- Be2As2O7 (Pm, #6): r²SCAN+rVV10 magnetic moment 0.00 μB per formula unit
- Hf2ZrMn (Cmcm, #63): r2SCAN total magnetic moment 0.00 μB per formula unit
- Mn3(SeO3)4 (P-1, #2): r²SCAN+U+rVV10 (remark: the magnetic order is undecided) total magnetic moment 13.00 μB per formula unit
- Li2Ni3F12 (P2): r2SCAN total magnetic moment per formula unit 0.00 μB
- RuCo2Ni2 (R-3m, #166): LDA (remark: another spin order may be lower) net moment 3.92 μB/formula unit
- Na4Ni3Pd3 (Cm, #8): LDA (remark: another spin order may be lower) total magnetic moment 1.29 μB per formula unit
- Ca2CoTaO6 (P21/m, #11): PBE+U magnetic moment 0.00 μB per formula unit
- Cs2Sn2O3 (R-3m): r2SCAN total magnetic moment 0.00 μB/formula unit